Formula	Space group	Functional	Total magnetic moment [μB/formula unit]
LiSrAlF6	F-43m	PBE	0.00